TlInGeF6 in P3m1 was studied in DFT (r2SCAN), where its number of 6s electrons per thallium atom in filled states equals 1.9, its centre of gravity of the occupied Tl 6s states with respect to the top of the valence band equals -2.51 eV, its number of 6p electrons per thallium atom in filled states equals 0.4, its centre of gravity of the occupied Tl 6p states with respect to the top of the valence band equals -3.84 eV, its number of 5s electrons per indium atom in filled states equals 1.8 and its centre of gravity of the occupied In 5s states with respect to the top of the valence band equals -0.82 eV.

Ti6RuGa3 in P21/m was studied in DFT (r2SCAN), where its shortest Ti–Ru distance equals 2.60 Å, its shortest Ti–Ga distance equals 2.66 Å and its shortest Ti–Ti bond length equals 2.74 Å.

Within DFT (r2SCAN), CeAmIn6 in P4/mmm is found to have a magnetic moment per atom of 0.00 μ_B/atom.

Within rVV10, an ultrathin sheet of NbSn3S8 in P2/m (2 ML) is found to have an energy of cleavage of 0.36 J/m^2.

amorphous Ga2O3 was studied in hybrid DFT (HSE06) (remark: a learned potential made the glass), where its calculated band gap including tail states equals 3.75 eV.

Br_{Se} in NaCl-type CaSe was studied in r2SCAN+rVV10 with HSE06 band edges, where its (0/+) donor level above the valence band equals 2.92 eV and its donor ionization energy (0/+) equals 0.05 eV.

A (100) film of CoSn2 (about 13 Å thick, with Ge for the outermost Sn) was studied in DFT (r2SCAN), where its vacuum work function equals 4.68 eV.

Within r2SCAN+rVV10, Cs2SnAs2 in Ibam is found to have an E above hull of 0.0 meV per atom, a cohesive energy per atom of 2.83 eV/atom, a density of 4.52 g/cm^3 and a heat of formation with spin-orbit effects included of -0.597 eV/atom.

Na2PuZr2Se6 in C2/m was studied in r2SCAN+rVV10, where its Pu 6d partial density of states at the Fermi level per eV per Pu atom equals 0.23, its Pu 5f partial density of states at the Fermi level per eV per Pu atom equals 1.66, its Zr 4d partial density of states at the Fermi level per eV per Zr atom equals 0.77 and its Se 4p partial density of states at the Fermi level per eV per Se atom equals 0.056.

an InP/InxGa1−xAs (x = 0.5) heterostructure on InP(110) was studied in HSE06 with spin–orbit coupling, where its conduction band lineup (second layer measured from the first layer) equals -0.295 eV, its valence band lineup (first layer measured from the second layer) equals -0.446 eV, its calculated band gap E_g of the first layer equals 1.384 eV and its calculated band gap E_g of the second layer equals 0.644 eV.

monoclinic Li3CrF6 was studied in r2SCAN+U, where its calculated lowest direct bandgap equals 4.07 eV.

C10H10AgClN4O4S in P21212 was studied in r2SCAN+rVV10, where its average atomic basin volume of silver from Bader analysis equals 21.7 Å³, its average atomic basin volume of carbon from Bader analysis equals 8.9 Å³, its average atomic basin volume of oxygen from Bader analysis equals 17.1 Å³, its average atomic basin volume of nitrogen from Bader analysis equals 14.3 Å³, its average atomic basin volume of hydrogen from Bader analysis equals 5.8 Å³ and its average atomic basin volume of sulfur from Bader analysis equals 25.6 Å³.

Within r2SCAN+rVV10, K2TiBr2Cl4 in I4/mmm is found to have a mean atomic volume of 26.9 Å³ per atom.

Within DFT-PBEsol, a slab cut parallel to the (100) plane of Ni2AgSn (thickness ≈ 9 Å, indexed as {0001} in the underlying hexagonal cell, Sb substituted for the outermost Sn) is found to have an electronic density of states near the Fermi level (within about 0.2 eV) of 0.696 states/eV per atom.

Y4PtGa12 in Im-3m was studied in DFT (r2SCAN), where its vibrational contribution to the free energy at 50 K equals 26 meV per atom, its vibrational contribution to the free energy at 100 K equals 21 meV per atom, its vibrational contribution to the free energy at 200 K equals 0.0 meV per atom, its vibrational contribution to the free energy at 298 K equals -33 meV per atom, its vibrational contribution to the free energy at 600 K equals -178 meV per atom and its vibrational contribution to the free energy at 1000 K equals -429 meV per atom.

Ti3AuN in Pm-3m (biaxially strained by +1% in the (001) plane) was studied in DFT-PBEsol, where its magnetic moment per atom equals 0.13 μ_B/atom.